crystal	symmetry	method	result
SiGe	P-3m1	MACE-MPA-0 (machine-learned potential)	volume of the conventional unit cell (4 atoms) 87.59 Å³; volume per atom 21.90 Å³
MgNb2Si2	P4/mbm	HISS+SOC	conventional cell volume (10 atoms) 157.5 Å³
ThN2	C2/c	r2SCAN meta-GGA	cell volume V (Z = 4) 163.4 Å³
FeCo2	P-3m1	PET-OMat-S (machine-learned potential)	volume of the conventional unit cell 67.68 Å³; number of formula units Z 2
CsZrSe2F	P21/m	r2SCAN+rVV10	unit-cell volume (Z = 2) 281.9 Å³; volume per atom 28.19 Å³
Ti3TaFe2NiIrAs4	Cm	r2SCAN meta-GGA	unit cell volume 369.4 Å³; number of atoms in the cell 24
Rb3CeDy2S6	C2/m	r2SCAN+rVV10	cell volume V (Z = 2) 666.2 Å³; volume per atom 27.76 Å³
SnGe5Si5C	Cm	r2SCAN meta-GGA	volume of the unit cell 492.4 Å³; number of formula units Z 2
TaMoN2Cl2	P-6m2	PBE+D3(BJ)	cell volume V (Z = 1) 87.24 Å³; volume per atom 14.54 Å³
FeNiP	P-62m	WC	cell volume V (9 atoms) 96.28 Å³
HgAlO2	R-3m	PET-MAD-S 1.6 (machine-learned potential)	unit-cell volume (hexagonal axes, Z = 3) 137.6 Å³
GaSbO4	C2/m	HSE06 hybrid DFT	volume of the unit cell 297.7 Å³; number of atoms in the cell 24